| compound | space group | case | theory | remark | result |
|---|---|---|---|---|---|
| β-Ga2O3/β-(AlxGa1−x)2O3 (x = 0.625) heterojunction grown on β-Ga2O3(010) | - | - | a dielectric-dependent hybrid + SOC | this method failed a lab check: barrier for holes | valence band offset of the first layer with respect to the second layer 0.0565 eV |
| Ir1 La1 Zn1 | Pnma, orthorhombic | - | r2SCAN | - | DOS at EF with SOC 0.50 per eV per atom; cohesive energy with SOC 4.56 eV atom⁻¹ |
| Cu3 Ga2 Pt3 | Pmmm, orthorhombic | in the Ag3Cu3Ga2 lattice | BEEF-vdW | - | computed Eg 0.00 eV |
| RuTe2 | Pa-3 | Sb on Te's site, in the growth that favours it most | r2SCAN with HSE06 band edges | - | defect formation enthalpy with the Fermi energy at midgap 1.06 eV |
| orthorhombic FeP2(010) grown on cubic GaAs(110), fit 2 | - | - | r2SCAN+rVV10 with HSE06 band edges | - | valence band offset of the film with respect to the substrate -1.06 eV; conduction band offset of the film with respect to the substrate -0.752 eV |
| Hf3Fe | Cmcm | - | SCAN+rVV10 | - | DOS within ~0.2 eV of EF 1.066 states/eV per atom |
| HfZrNiRh | F-43m | - | r2SCAN | - | mean atomic volume 16.8 A^3/atom |
| CdZnSeS | P3m1 | holes | r2SCAN + SOC | - | Seebeck coefficient (1e+18 cm⁻³ doping, 900 K) 693 uV/K; Seebeck coefficient (1e+19 cm⁻³ doping, 900 K) 495 uV/K; Seebeck coefficient (1e+20 cm⁻³ doping, 900 K) 304 uV/K; Seebeck coefficient (1e+21 cm⁻³ doping, 900 K) 144 uV/K |